DFT results

DFT (PBE) run on Li2LaSn (Fm-3m) finished: unit cell volume = 347.4 Å³, number of formula units Z = 4, volume per atom = 21.71 Å³